Computed values

At the r²SCAN level, the 119Sn Mössbauer spectrum of Mg6NiSn [P42cm] shows a Sn IS vs. CaSnO₃ or SnO₂ of 1.83 mm/s, a ΔE_Q(Sn) of 0.60 mm/s, an electric field gradient V_zz at Sn of -6.48 ×10²¹ V/m² and an asymmetry parameter η of the Sn EFG tensor of 0.86.
According to HSE06 with spin–orbit coupling, electrons in SrCaO₂ [I4₁/amd, No. 141] has a max. power factor/τ (Seebeck magnitude ≥ 100 μV/K, T = 300 K) of 10 ×10¹⁰ W/(m K² s).